DFT results

Task: estimate the GGA-PBEsol result for Co4Al3Si (P4/mmm).
Answer: density of states within about 0.2 eV of the Fermi energy 0.518 states/eV per atom, spin polarization near the Fermi level 19.60 %, Voigt–Reuss–Hill shear modulus 107.5 GPa, VRH-averaged elastic modulus E 273.7 GPa, elastic stiffness coefficient c11 309.4 GPa and elastic stiffness coefficient c12 148.3 GPa

Task: estimate the TM result for H(O) in zirconium silicate (I4₁/amd, tetragonal) (1 in 24).
Answer: total spin moment ms of the cell 1 Bohr magnetons and largest on-site spin moment 0.314 Bohr magnetons

Task: estimate the r²SCAN result for Y₂TaIr₄Ge₃ (P4̄m2, tetragonal).
Answer: modulus of rigidity (G) 51.5 GPa, Young's modulus of elasticity 141 GPa, Poisson's ratio ν 0.37, mass per unit volume 12.3 g/cc, bulk modulus (K) 179 GPa and universal anisotropic index 0.41

Q: What does r²SCAN with HSE06 band edges give for Pd vacancy in Ta2Pd3Se8 (Pbam) (site 2a at 0 0 0)?
A: The number of unpaired electrons per defect of charge +2 is 0.00, the number of unpaired electrons per defect of charge +1 is 1 and the number of unpaired electrons per defect of charge -1 is 1.

Task: estimate the HSE result for Mo6SiAs (Pm-3).
Answer: volume per atom 14.5 Å3/atom

Q: What does r²SCAN+rVV10 with HSE06 band edges give for Mg on Cu's site in stannite Cu2HgSiTe4 (I-42m) (in the growth that favours it most)?
A: The formation energy E_f of the defect with charge +1 for a Fermi level at the top of the valence band is 0.22 eV and the formation energy E_f of the defect with charge 0 for a Fermi level at the top of the valence band is 1.06 eV.

Q: What does r²SCAN+rVV10 give for the LaH₂(111)/Cu(111) interface, fit 4?
A: The ideal work of separation is 2.09 J/m^2, the minimum distance across the interface d_min is 1.78 Å and the contact potential difference Φ(LaH₂) − Φ(Cu) is -2.06 eV.

Task: estimate the r²SCAN result for K₂Mg(H₂P₂O₇)₂·2H₂O (P1̄, triclinic).
Answer: wavenumber ν̃ of the most intense IR line 2627 cm^-1, infrared intensity IIR of the strongest IR-active phonon 8139 km/mol, total infrared absorption intensity 34563 km/mol and maximum polar-mode LO frequency ωLO 3477 cm^-1